Calculated properties

Calculations on AgLa₅ in #123 (+1% biaxial strain in the (110) plane) with DFT-r2SCAN yield a strain normal to the (110) plane of -1.059 %.

Calculations on Cd₂SSe in #115 (+4.5% biaxial strain in the (110) plane) with DFT-r2SCAN yield a strain normal to the (110) plane of -7.094 %.